{"compound": "Ag–Ge–Te glass (9 at.% Ag, 24 at.% Ge and 67 at.% Te)", "method": "r2SCAN+rVV10", "remark": "a learned potential made the glass", "mass density [g/cm3]": 5.88}
{"compound": "FrCu2BrCl2", "space_group": "P21/m", "method": "r2SCAN+rVV10", "average Bader charge of Fr [e]": 0.88, "average Bader charge of Cu [e]": 0.54, "average Bader charge of Br [e]": -0.54, "average Bader charge of Cl [e]": -0.71}
{"compound": "Ti2NiGe2", "space_group": "P-4m2", "method": "r²SCAN", "net spin moment [Bohr magnetons per atom]": 0.00}
{"compound": "Ba₂InZrSe₅", "space_group": "Cmc2₁", "method": "HSE", "maximum absolute local magnetic moment on Zr (atomic-sphere integration) [μB]": 0.45}